DFT results

Crystal & Space group & Method & Result \\
\hline
Ba2SSe & R-3m & PBEsol+D3(BJ) & unit cell volume (hexagonal axes) 389.7 Å³; number of formula units Z 3; volume per atom 32.47 Å³ \\
2H-WTe2 & P63/mmc & r2SCAN+rVV10 & unit cell volume 154.2 Å³; number of atoms in the cell 6 \\
YAu4In & F-43m & PET-OMat-S (machine-learned potential) & volume of the conventional unit cell (24 atoms) 497.5 Å³ \\
NiSn & Pmmn & PBEsol & unit cell volume (Z = 2) 65.05 Å³ \\
Zr6FeCu & I4/mmm & r²SCAN & cell volume V 318.6 Å³; number of formula units Z 2 \\
Ca2Ni4AgBi3 & P-4m2 & r²SCAN & conventional cell volume (Z = 1) 205.2 Å³ \\
InAsF6 & R-3 & r²SCAN & cell volume V (hexagonal axes, 24 atoms) 356.7 Å³; volume per atom 14.86 Å³ \\
Sr16CuCr7W8O48 & P-1 & r2SCAN+U & volume of the unit cell (Z = 1) 975.2 Å³ \\